## scheelite calcium wolframate
r2SCAN results
average phonon frequency of the Ca atoms: 204 1/cm
average phonon frequency of the W atoms: 192 1/cm
average phonon frequency of the O atoms: 464 1/cm

## rubidium nickel uranium selenide RbNiUSe$_{3}$ (Cmcm)
r2SCAN+rVV10 results
local magnetic moment on Ni: -0.84 Bohr magnetons
local magnetic moment on U: 1.95 Bohr magnetons

## Bi$_{2}$ClNdO$_{4}$ (P4/mmm)
r2SCAN results
in-plane (ab) electron effective mass: 0.25 mₑ
electron mass parallel to the c-axis: 0.53 mₑ

## AgGeS$_{4}$Sn (Imma), Sn-119 Mossbauer data
r2SCAN results
δ(Sn) relative to CaSnO$_{3}$ or SnO$_{2}$: 1.23 mm/s
Sn Mössbauer ΔE$_{Q}$: 0.30 mm/s
electric field gradient V$_{zz}$ at Sn: -3.42 ×10²¹ V/m²
EFG asymmetry parameter η at the Sn site: 0.55

## ZrTiB4 (Immm)
r2SCAN results
Bader partial charge averaged over Zr sites: 1.66 e
Bader partial charge averaged over Ti sites: 1.51 e
Bader partial charge averaged over B sites: -0.79 e

## CeClH$_{2}$O$_{2}$ (P2$_{1}$/m)
r2SCAN+U results
Bader partial charge averaged over Ce sites: 2.22 e
Bader partial charge averaged over O sites: -1.30 e
Bader partial charge averaged over H sites: 0.58 e
Bader partial charge averaged over Cl sites: -0.78 e

## Fr3(B12H12)Cl (R-3m)
r2SCAN results
hole eff. mass (ab plane): 2.5 mₑ
c-axis hole effective mass: 2.9 mₑ

## intermetallic Sc$_{2}$Mg$_{2}$Ni$_{3}$ (R-3m)
r2SCAN results
absorption cross section per particle volume (C$_{abs}$/V) for a small sphere immersed in water, 400 to 700 nm: 22 μm²/μm³
absorption cross section per particle volume (C$_{abs}$/V) for a small sphere immersed in water, 700 to 1350 nm: 5.2 μm²/μm³

## inverse spinel magnesium orthostannate (Imma), neutral magnesium vacancy ($\mathrm{V_{Mg}}$), 4c site (0.25, 0.25, 0.25), under Mg-rich conditions
r2SCAN results
unrelaxed formation energy E$_{f}$: 10.27 eV
net moment change: 2 Bohr magnetons

## yttrium(III) fluoride (YF$_{3}$) (Cmcm)
r2SCAN results
modulus of rigidity (G): 53.5 GPa
E: 139 GPa
Poisson's ratio: 0.30
D$_{calc}$: 5.06 g cm⁻³
inverse volume compressibility: 116 GPa
universal anisotropy factor A$_{U}$: 0.54
experimental value: YF3 (orthorhombic YF3 type, Pnma): density 5.069 g/cm³ (X-ray density, X-ray diffraction)

## americium(III) oxybromide (AmOBr) (P4/nmm)
r2SCAN results
net magnetic moment μ: 2.00 μB per atom

## potassium copper sulfide KCuS (Pnma), p-type transport
HSE06 + SOC results
S (300 K, doping 1e+18 cm⁻³): 697 μV K⁻¹
S (300 K, doping 1e+19 cm⁻³): 498 μV K⁻¹
S (300 K, doping 1e+20 cm⁻³): 299 μV K⁻¹
S (300 K, doping 1e+21 cm⁻³): 93 μV K⁻¹

## magnesium zinc phosphide Mg$_{2}$ZnP$_{2}$ (P3m1)
HSE06 + SOC results
intrinsic σ/τ at 900 K: 0.00046 ×10¹⁸ per Ω m s

## Gd2SCl4 (C2/c)
r2SCAN results
Δa/a (%) per 1% ΔV/V: 0.52
percent change in lattice parameter b per 1% change in volume: 0.33
linear strain along c (%) per 1% increase in volume: 0.15

## strontium lutetium oxide (SrLu$_{2}$O$_{4}$) (Cmcm)
r2SCAN results
bulk/shear modulus ratio: 1.89
longitudinal sound velocity: 5.30 km/s
shear wave velocity: 2.95 km/s
Debye velocity: 3.29 km/s
T$_{Debye}$: 406 K
κ$_{min}$: 1.1 W/m-K

## titanium silicide Ti$_{5}$Si$_{4}$ (Pnma)
r2SCAN results
D$_{calc}$: 4.30 g cm⁻³
energy above the lowest-energy combination of other phases: -17 meV/atom
E$_{coh}$: 5.49 eV atom⁻¹
density of states at the Fermi level: 0.52 per eV per atom
experimental value: Ti5Si4 (tetragonal, P41212): density 4.25 g/cm³

## rutile tin(IV) oxide, complex of a fluorine atom occupying an oxygen lattice site and a fluorine atom occupying an oxygen lattice site ($\mathrm{F_{O}}$–$\mathrm{F_{O}}$)
r2SCAN results
relative energy of the most stable configuration found at 4.12 Å separation (q = +2, closest pair set to zero): 0.24 eV
relative energy of the most stable configuration found at 4.13 Å separation (q = +2, closest pair set to zero): 0.28 eV
relative energy of the most stable configuration found at 4.71 Å separation (q = +2, closest pair set to zero): 0.04 eV
relative energy of the most stable configuration found at 4.76 Å separation (q = +2, closest pair set to zero): -0.02 eV

## CuAlS2 (P63/mmc), -1.2% uniaxial strain along [11-20]
HSE06 results
calculated direct gap E$_{g}$,dir: 2.694 eV
experimental value: unstrained CuAlS2 (chalcopyrite, I-42d): band gap 3.5 eV

## alpha-quartz germanium(IV) oxide (P3$_{1}$21), ε = -3% along [0001], all other strain components zero
r2SCAN results
m$_{e}$*: 0.40 mₑ

## GeSi8C (R3m), -4.5% uniaxial strain along [11-20]
SCAN results
electronic density of states near the Fermi level (within about 0.2 eV): 0.071 states/eV per atom

## strontium chromium fluoride SrCr$_{2}$F$_{6}$ (C2/m)
HSE06 results
high-frequency relative permittivity: 2.16
refractive index n: 1.47
refractive index anisotropy (Δn): 0.038
normal-incidence reflectivity from ε$_{∞}$: 0.036
clamped-ion polarisability: 9.19 Å³ per formula unit

## In6AlAs6Sb (R3m), neutral H interstitial, 42-atom cell
HSE06 results
calculated largest E$_{g}$ near the Fermi energy: 0.258 eV
calculated ε(lowest unoccupied) − ε(highest occupied): 0.000 eV

## Ge-Ti-O glass (cation ratio Ge:Ti = 56:44)
r2SCAN+rVV10 results
remark: a learned potential made the glass
clamped-ion relative permittivity: 3.64
static dielectric constant (electronic + ionic): 11.0

## Mg3BiN (Pm-3m), Bi vacancy, in the growth that favours it most
r2SCAN with HSE06 band edges results
E$_{form}$ (E$_{F}$ at midgap): 1.22 eV

## scandium magnesium cobalt boride ScMgCo$_{4}$B$_{4}$ (P4/mmm)
r2SCAN results
mean atomic volume: 9.9 Å³/atom

## CeHO$_{5}$S (P2$_{1}$/c)
HSE06 results
calculated bandgap energy: 4.63 eV

## copper zinc gallium telluride CuZn$_{2}$GaTe$_{4}$ (I-42m)
r2SCAN+rVV10 results
phonon cutoff frequency: 216 1/cm
ω$_{LO}$,max at Γ: 216 1/cm
phonon band centre: 131 1/cm
Debye temperature from the mean phonon frequency: 252 K
width of the widest forbidden frequency range between phonon bands: 7 1/cm
phonon zero-point energy E$_{ZP}$: 24.4 meV/atom

## C$_{11}$H$_{8}$Cl$_{2}$N$_{2}$OZn (C2/c)
r2SCAN+rVV10 results
Zn quadrupolar coupling constant C$_{Q}$ (absolute value): 5.28 MHz
highest-frequency Zn NQR line: 1.47 MHz
electric field gradient V$_{zz}$ at O: -18.4 ×10²¹ V/m²
EFG asymmetry parameter η at the O site: 0.32
O quadrupolar coupling constant C$_{Q}$ (absolute value): 11.4 MHz
highest-frequency O NQR line: 3.35 MHz

## GeSb$_{4}$Th$_{5}$ (I4/m), Sb-121 Mossbauer data
r2SCAN+rVV10 results
chemical isomer shift of antimony with respect to InSb: 1.38 mm/s
signed quadrupole coupling constant (QCC) of Sb: -1.18 mm/s
electric field gradient V$_{zz}$ at Sb: 2.69 ×10²¹ V/m²
EFG asymmetry parameter η at the Sb site: 0.10

## TaW2Mo2Si10 (I4/mmm)
PBEsol results
C$_{33}$: 520.1 GPa
C$_{44}$: 207.2 GPa
Poisson's ratio (Voigt–Reuss–Hill average): 0.174

## intermetallic NiCu$_{4}$Ga (C2/m)
r2SCAN results
bulk modulus K: 165 GPa

## rubidium mercury selenide Rb$_{6}$HgSe$_{4}$ (P6$_{3}$mc)
r2SCAN+rVV10 shifted to the HSE06 gap results
calculated energy difference ΔE (absorption onset minus band gap): 0.07 eV
direct-transition absorption onset at α = 10 × 10⁴ cm⁻¹: 2.95 eV
coefficient of direct absorption for 589 nm light: 0.00 per μm
theoretical maximum power conversion efficiency of a 0.5 μm thick solar cell from direct absorption: 17.0 %